DFT results

crystal, symmetry, system, method, result
Fe1 Hf1 Si1, Pnma, -, r2SCAN meta-GGA, largest atomic moment 2.25 μB; magnetisation 0.52 T; size of the spin polarisation at Fermi level 70 %; lead of parallel spins over the best other order 30 meV per magnetic atom
Li2Ni3CuGe2, R3m, -, r2SCAN meta-GGA, density 7.28 g/cm³; cohesive energy 3.87 eV/atom; states at Fermi level 0.40 per eV per atom
NbCo2Cu, P4/mmm, on the lattice of NbCo2Al, PW91, calculated band gap 0.00 eV
FeB-type titanium monosilicide, -, -, r2SCAN meta-GGA, volume 14.7 Å³ per atom